RbNbOBr2Cl2 in C2 by r2SCAN+rVV10 -> unit cell volume (14 atoms) 367.9 Å³
WMo₂ in Fmmm, No. 69 by PET-OMAD-S (machine-learned potential) -> unit cell volume 185.6 Å³, number of formula units Z 4